{"formula": "monoclinic NiHg₂F₈", "sg": "C2/m", "xc": "r²SCAN+U+rVV10 shifted to the HSE06 gap", "calculated onset above band gap [eV]": 0.14, "onset of direct absorption at 10 per μm [eV]": 2.95, "direct absorption at 589 nm [per μm]": 0.00, "efficiency of an ideal solar cell 0.5 μm thick by direct absorption [%]": 11.5}
{"formula": "KFeScS3", "sg": "P21/m", "xc": "r²SCAN shifted to the HSE06 gap", "calculated onset above band gap [eV]": 0.01, "onset of direct absorption at 10 per μm [eV]": 1.73, "direct absorption at 589 nm [per μm]": 8.4, "efficiency of an ideal solar cell 0.5 μm thick by direct absorption [%]": 27.3}
{"formula": "monoclinic Sn₂PbCs₂Se₄", "sg": "C2/m", "xc": "r²SCAN+rVV10 shifted to the HSE06 gap", "calculated onset above band gap [eV]": 0.14, "onset of direct absorption at 10 per μm [eV]": 1.99, "efficiency of an ideal solar cell 0.5 μm thick by direct absorption [%]": 28.9}
{"formula": "AmS2Cl2", "sg": "C2/m", "xc": "r²SCAN+rVV10 shifted to the HSE06 gap", "calculated onset above band gap [eV]": 0.02, "onset of direct absorption at 10 per μm [eV]": 0.85, "direct absorption at 589 nm [per μm]": 16, "efficiency of an ideal solar cell 0.5 μm thick by direct absorption [%]": 23.8}
{"formula": "trigonal ScAgTe₂", "sg": "P3̄m1", "xc": "r²SCAN+rVV10 shifted to the HSE06 gap", "calculated onset above band gap [eV]": 0.85, "onset of direct absorption at 10 per μm [eV]": 1.74, "direct absorption at 589 nm [per μm]": 30, "efficiency of an ideal solar cell 0.5 μm thick by direct absorption [%]": 11.0}
{"formula": "rhombohedral ZnCaPBr", "sg": "R3̄m", "xc": "r²SCAN+rVV10 shifted to the HSE06 gap", "calculated onset above band gap [eV]": 0.80, "onset of direct absorption at 10 per μm [eV]": 3.48, "direct absorption at 589 nm [per μm]": 0.00, "efficiency of an ideal solar cell 0.5 μm thick by direct absorption [%]": 4.1}
{"formula": "rhombohedral Cr₃Mn₂LiO₈", "sg": "R3m", "xc": "r²SCAN+U shifted to the HSE06 gap", "calculated onset above band gap [eV]": 0.33, "onset of direct absorption at 10 per μm [eV]": 3.33, "direct absorption at 589 nm [per μm]": 0.00, "efficiency of an ideal solar cell 0.5 μm thick by direct absorption [%]": 9.5}
{"formula": "orthorhombic AuCuRb₂O₄", "sg": "Amm2", "xc": "r²SCAN shifted to the HSE06 gap", "calculated onset above band gap [eV]": 0.64, "onset of direct absorption at 10 per μm [eV]": 3.55, "direct absorption at 589 nm [per μm]": 0.00, "efficiency of an ideal solar cell 0.5 μm thick by direct absorption [%]": 2.6}
{"formula": "tetragonal BiInPt₂Hf₂", "sg": "I4̄2d", "xc": "r²SCAN shifted to the HSE06 gap with spin–orbit coupling", "calculated onset above band gap [eV]": 0.40, "onset of direct absorption at 10 per μm [eV]": 1.75, "direct absorption at 589 nm [per μm]": 26, "efficiency of an ideal solar cell 0.5 μm thick by direct absorption [%]": 21.1}
{"formula": "trigonal Na₆OSe₂", "sg": "P3̄m1", "xc": "r²SCAN shifted to the HSE06 gap", "calculated onset above band gap [eV]": 0.05, "onset of direct absorption at 10 per μm [eV]": 3.62, "direct absorption at 589 nm [per μm]": 0.00, "efficiency of an ideal solar cell 0.5 μm thick by direct absorption [%]": 10.7}
{"formula": "monoclinic Ni₂ScYSb₂", "sg": "Pm", "xc": "r²SCAN shifted to the HSE06 gap with spin–orbit coupling", "calculated onset above band gap [eV]": 0.83, "onset of direct absorption at 10 per μm [eV]": 1.35, "direct absorption at 589 nm [per μm]": 45, "efficiency of an ideal solar cell 0.5 μm thick by direct absorption [%]": 4.3}
{"formula": "monoclinic PuNa₂Rb₂Se₄", "sg": "C2/m", "xc": "r²SCAN+rVV10 shifted to the HSE06 gap", "calculated onset above band gap [eV]": 0.01, "onset of direct absorption at 10 per μm [eV]": 1.74, "direct absorption at 589 nm [per μm]": 14, "efficiency of an ideal solar cell 0.5 μm thick by direct absorption [%]": 32.2}
{"formula": "tetragonal InLa₅S₈", "sg": "I4̄", "xc": "r²SCAN shifted to the HSE06 gap", "calculated onset above band gap [eV]": 0.55, "onset of direct absorption at 10 per μm [eV]": 2.18, "direct absorption at 589 nm [per μm]": 5.2, "efficiency of an ideal solar cell 0.5 μm thick by direct absorption [%]": 16.2}
{"formula": "Sc2GeS4", "sg": "Pnma", "xc": "r²SCAN shifted to the HSE06 gap", "calculated onset above band gap [eV]": 0.41, "onset of direct absorption at 10 per μm [eV]": 3.11, "direct absorption at 589 nm [per μm]": 0.079, "efficiency of an ideal solar cell 0.5 μm thick by direct absorption [%]": 12.9}
{"formula": "rhombohedral DyTlSe₂", "sg": "R3̄m", "xc": "r²SCAN+rVV10 shifted to the HSE06 gap", "remark": "4f levels left out", "calculated onset above band gap [eV]": 1.09, "onset of direct absorption at 10 per μm [eV]": 3.34, "direct absorption at 589 nm [per μm]": 0.00, "efficiency of an ideal solar cell 0.5 μm thick by direct absorption [%]": 4.4}
{"formula": "tetragonal MnNa₂Ge₂Se₆", "sg": "I4/mcm", "xc": "r²SCAN+rVV10 shifted to the HSE06 gap", "calculated onset above band gap [eV]": 0.16, "onset of direct absorption at 10 per μm [eV]": 2.65, "direct absorption at 589 nm [per μm]": 0.00, "efficiency of an ideal solar cell 0.5 μm thick by direct absorption [%]": 11.9}
{"formula": "FeAsP", "sg": "Pmn21", "xc": "r²SCAN shifted to the HSE06 gap", "calculated onset above band gap [eV]": 0.48, "onset of direct absorption at 10 per μm [eV]": 2.27, "direct absorption at 589 nm [per μm]": 5.4, "efficiency of an ideal solar cell 0.5 μm thick by direct absorption [%]": 17.1}
{"formula": "orthorhombic Bi₃GaBa₃", "sg": "Cmce", "xc": "r²SCAN+rVV10 shifted to the HSE06 gap", "calculated onset above band gap [eV]": 0.39, "onset of direct absorption at 10 per μm [eV]": 1.41, "direct absorption at 589 nm [per μm]": 30, "efficiency of an ideal solar cell 0.5 μm thick by direct absorption [%]": 8.7}
{"formula": "monoclinic PuAcN₂I", "sg": "P2₁/m", "xc": "r²SCAN+rVV10 shifted to the HSE06 gap", "calculated onset above band gap [eV]": 0.01, "onset of direct absorption at 10 per μm [eV]": 2.21, "direct absorption at 589 nm [per μm]": 9.1, "efficiency of an ideal solar cell 0.5 μm thick by direct absorption [%]": 25.1}
{"formula": "monoclinic PuSc₂Na₃Se₆", "sg": "C2/m", "xc": "r²SCAN shifted to the HSE06 gap", "calculated onset above band gap [eV]": 0.74, "onset of direct absorption at 10 per μm [eV]": 3.41, "direct absorption at 589 nm [per μm]": 0.00, "efficiency of an ideal solar cell 0.5 μm thick by direct absorption [%]": 6.1}
{"formula": "monoclinic Sc₂SmTl₃Te₆", "sg": "C2/m", "xc": "r²SCAN+rVV10 shifted to the HSE06 gap", "remark": "4f levels left out", "calculated onset above band gap [eV]": 1.13, "onset of direct absorption at 10 per μm [eV]": 2.31, "direct absorption at 589 nm [per μm]": 2.1, "efficiency of an ideal solar cell 0.5 μm thick by direct absorption [%]": 7.5}
{"formula": "triclinic SbI₃Cl₈", "sg": "P1̄", "xc": "r²SCAN+rVV10 shifted to the HSE06 gap", "calculated onset above band gap [eV]": 0.07, "direct absorption at 589 nm [per μm]": 0.00, "efficiency of an ideal solar cell 0.5 μm thick by direct absorption [%]": 15.9}
{"formula": "IrTe6Br3", "sg": "R-3c", "xc": "r²SCAN+rVV10 shifted to the HSE06 gap", "calculated onset above band gap [eV]": 0.15, "onset of direct absorption at 10 per μm [eV]": 2.11, "direct absorption at 589 nm [per μm]": 9.9, "efficiency of an ideal solar cell 0.5 μm thick by direct absorption [%]": 24.0}
{"formula": "rhombohedral LuNaTe₂", "sg": "R3̄m", "xc": "r²SCAN shifted to the HSE06 gap with spin–orbit coupling", "calculated onset above band gap [eV]": 1.28, "onset of direct absorption at 10 per μm [eV]": 3.05, "direct absorption at 589 nm [per μm]": 0.00, "efficiency of an ideal solar cell 0.5 μm thick by direct absorption [%]": 3.0}
{"formula": "LuZnPO", "sg": "R-3m", "xc": "r²SCAN shifted to the HSE06 gap", "calculated onset above band gap [eV]": 1.02, "onset of direct absorption at 10 per μm [eV]": 3.47, "direct absorption at 589 nm [per μm]": 0.084, "efficiency of an ideal solar cell 0.5 μm thick by direct absorption [%]": 6.9}
{"formula": "monoclinic MoSc₂Na₂O₆", "sg": "C2/m", "xc": "r²SCAN+U shifted to the HSE06 gap", "calculated onset above band gap [eV]": 0.44, "onset of direct absorption at 10 per μm [eV]": 4.17, "direct absorption at 589 nm [per μm]": 0.34, "efficiency of an ideal solar cell 0.5 μm thick by direct absorption [%]": 6.3}
{"formula": "orthorhombic PdBiAgSe₃", "sg": "P2₁2₁2₁", "xc": "r²SCAN+rVV10 shifted to the HSE06 gap", "calculated onset above band gap [eV]": 0.23, "onset of direct absorption at 10 per μm [eV]": 1.45, "direct absorption at 589 nm [per μm]": 40, "efficiency of an ideal solar cell 0.5 μm thick by direct absorption [%]": 25.7}
{"formula": "Bi2S3", "sg": "C2/m", "xc": "r²SCAN shifted to the HSE06 gap with spin–orbit coupling", "calculated onset above band gap [eV]": 0.53, "onset of direct absorption at 10 per μm [eV]": 1.67, "direct absorption at 589 nm [per μm]": 27, "efficiency of an ideal solar cell 0.5 μm thick by direct absorption [%]": 15.5}
{"formula": "monoclinic IrZn₂CaO₆", "sg": "C2/c", "xc": "r²SCAN shifted to the HSE06 gap", "calculated onset above band gap [eV]": 0.27, "onset of direct absorption at 10 per μm [eV]": 2.12, "direct absorption at 589 nm [per μm]": 8.2, "efficiency of an ideal solar cell 0.5 μm thick by direct absorption [%]": 20.1}
{"formula": "triclinic Co₃TeI₇", "sg": "P1", "xc": "r²SCAN+U+rVV10 shifted to the HSE06 gap", "calculated onset above band gap [eV]": 0.05, "onset of direct absorption at 10 per μm [eV]": 0.72, "direct absorption at 589 nm [per μm]": 7.0, "efficiency of an ideal solar cell 0.5 μm thick by direct absorption [%]": 19.6}
{"formula": "LaPaN2Se", "sg": "I4mm", "xc": "r²SCAN shifted to the HSE06 gap", "calculated onset above band gap [eV]": 0.21, "onset of direct absorption at 10 per μm [eV]": 3.06, "direct absorption at 589 nm [per μm]": 0.00, "efficiency of an ideal solar cell 0.5 μm thick by direct absorption [%]": 8.9}
{"formula": "Pr2ZrS5", "sg": "Pnma", "xc": "r²SCAN shifted to the HSE06 gap", "remark": "4f levels left out", "calculated onset above band gap [eV]": 0.60, "onset of direct absorption at 10 per μm [eV]": 3.00, "direct absorption at 589 nm [per μm]": 0.075, "efficiency of an ideal solar cell 0.5 μm thick by direct absorption [%]": 11.5}